{"compound": "copper tungsten sulfide (001) deposited on calcium metaantimonate (101̄2)", "method": "r2SCAN+rVV10", "work of separation [J/m²]": 0.321, "shortest distance across [Å]": 2.90, "interface dipole [eV]": -0.722}
{"compound": "Pm-3m VIr3(110) on Pnnm FeAs2(010), fit 2", "method": "r2SCAN+rVV10", "remark": "this method failed a lab check: work of separation", "work of separation [J/m²]": 2.98}
{"compound": "Os(0001) on NiSi(210) (MnP structure)", "method": "r2SCAN+rVV10", "remark": "this method failed its lab check", "work of separation [J/m²]": 4.18, "work of adhesion (at most twice the metal's surface energy) [J/m²]": 4.18, "contact angle [degrees]": 81}
{"compound": "P-4m2 Ga2AsP(112) [zincblende (110)] on R-3m KErTe2(10-14)", "method": "r2SCAN+rVV10", "work of separation [J/m²]": 0.338, "shortest distance across [Å]": 2.53, "interface dipole [eV]": 0.777}
{"compound": "barium fluoride (111) deposited on Ba₂Bi₂O₅ (101̄)", "method": "r2SCAN+rVV10", "work of separation [J/m²]": 0.447, "shortest distance across [Å]": 2.58, "interface dipole [eV]": 0.671}
{"compound": "P-4m2 InGaSb2(001) [zincblende (100)] on Cmce Ba2PdF6(100)", "method": "r2SCAN+rVV10", "work of separation [J/m²]": 1.08, "shortest distance across [Å]": 1.95, "interface dipole [eV]": -0.485}
{"compound": "P-4m2 InGaP2(100) [zincblende (110)] on I4/mmm Na2HgO2(110)", "method": "r2SCAN+rVV10", "work of separation [J/m²]": 0.601, "shortest distance across [Å]": 2.23, "interface dipole [eV]": 2.35}
{"compound": "Nb₄AlC₃ (0001) deposited on barium zinc oxysulfide (010)", "method": "r2SCAN+rVV10", "remark": "this method failed a lab check: work of separation", "work of separation [J/m²]": 1.59}
{"compound": "aluminum (111)/hafnium oxide (1̄11) (baddeleyite type) interface", "method": "r2SCAN+rVV10", "remark": "this method failed its lab check", "work of separation [J/m²]": 0.93, "work of adhesion (at most twice the metal's surface energy) [J/m²]": 0.93, "contact angle [degrees]": 96}
{"compound": "potassium chloride (100) deposited on rubidium hydride (100)", "method": "r2SCAN+rVV10", "work of separation [J/m²]": 0.155, "shortest distance across [Å]": 3.17, "interface dipole [eV]": 0.0674}
{"compound": "indium (001) deposited on ruthenium diboride (110), lattice match 3", "method": "r2SCAN+rVV10", "work of separation [J/m²]": 1.87, "shortest distance across [Å]": 2.34, "contact potential [eV]": -1.29}
{"compound": "In(101) on Li3PO4(010) (lithiophosphate structure)", "method": "r2SCAN+rVV10", "remark": "this method failed a lab check: a work of adhesion's change between two substrates", "work of separation [J/m²]": 0.37, "work of adhesion (at most twice the metal's surface energy) [J/m²]": 0.37, "contact angle [degrees]": 106}
{"compound": "Mg₂PN₃ (100) deposited on As₂SO₆ (001)", "method": "r2SCAN+rVV10", "work of separation [J/m²]": 1.15, "shortest distance across [Å]": 1.84, "interface dipole [eV]": -1.99}
{"compound": "InSbS₃ (001) deposited on niobium pentoxide (100)", "method": "r2SCAN+rVV10", "work of separation [J/m²]": 0.377, "shortest distance across [Å]": 2.63, "interface dipole [eV]": -0.356}
{"compound": "P-3m1 Ag2F(01-11) on Fm-3m Cu(110)", "method": "r2SCAN+rVV10", "work of separation [J/m²]": 1.93, "shortest distance across [Å]": 2.05, "contact potential [eV]": 0.231}
{"compound": "iron rhodium (110) deposited on YPt₃ (110)", "method": "r2SCAN+rVV10", "work of separation [J/m²]": 4.51, "shortest distance across [Å]": 2.49, "contact potential [eV]": 0.09}